DFT results

According to HSE, RbK2(TeO3)F [Cm] has a calculated least direct gap of 5.18 eV.
At the r2SCAN+rVV10 level, Ge3 Th1 [Cmcm] shows a volume of 22.1 Å³ per atom.